Calculated properties

r2SCAN with HSE06's shift gives Sb–Te–Se glass (24 at.% Sb, 46 at.% Te and 30 at.% Se) (remark: a learned potential made the glass) an index of refraction at 1550 nm of 4.569.